Computed values

Compound & Space group & Method & Result \\
\hline
La2CuSb2 & P-4m2 & r2SCAN+rVV10 & volume of the unit cell 142.6 Å³; number of atoms in the cell 5 \\
YCuW2O8 & P2/c & r2SCAN & volume of the unit cell 292.8 Å³; number of atoms in the cell 24; volume per atom 12.20 Å³ \\